Calculated properties

compound; space group; method; calculated E_g [eV]
Tl2GaPaF8; I-4m2; DFT-HSE06; 4.33